First-principles data

SeS (C2) was studied in r2SCAN with spin–orbit coupling, where its undoped conductivity over relaxation time (900 K) equals 0.00035 ×10¹⁸ per Ω m s.